DFT results

| Crystal | Symmetry | Functional | Result |
|---|---|---|---|
| PtPdTi₂Ge₄ | Pm | PBE | cell volume V (8 atoms) 135.8 Å³ |
| Pt₃Au₂ | R3̄m | r²SCAN | cell volume V (hexagonal axes) 241.5 Å³; number of formula units Z 3; volume per atom 16.10 Å³ |
| CoPd3AgCd3 | P4mm | PET-OMat-S (machine-learned potential) | volume of the unit cell 136.7 Å³; number of formula units Z 1; volume per atom 17.09 Å³ |
| Pt₇NiGe₂Si₆ | Pm | SevenNet-0 (machine-learned potential) | volume of the conventional unit cell 246.2 Å³; number of formula units Z 1; volume per atom 15.39 Å³ |
| YGaN₂ | R3̄m | PET-MAD-S 1.6 (machine-learned potential) | volume of the conventional unit cell (hexagonal axes) 143.1 Å³; number of formula units Z 3; volume per atom 11.92 Å³ |
| TiPdAuIn | F4̄3m | r²SCAN | unit cell volume 274.8 Å³; number of formula units Z 4 |
| Zr2SnTiTe8 | C2/m | r2SCAN+D3(BJ) | unit-cell volume 755.7 Å³; number of atoms in the cell 24 |
| BaTiO3 | R-3 | MACE-MPA-0 (machine-learned potential) | cell volume V (hexagonal axes, Z = 6) 441.5 Å³ |
| Mg3Si2GeAs6 | P31m | PBEsol | unit cell volume (Z = 1) 292.0 Å³ |
| CuZn₂AlS₄ | I4̄ | r²SCAN | unit cell volume 303.2 Å³; number of atoms in the cell 16 |
| HoTiGe | P4/nmm | SevenNet-0 (machine-learned potential) | conventional cell volume 125.4 Å³; number of formula units Z 2 |
| HgZnSiTe4 | I-4 | r2SCAN+rVV10 | conventional cell volume 428.7 Å³; number of formula units Z 2; volume per atom 30.62 Å³ |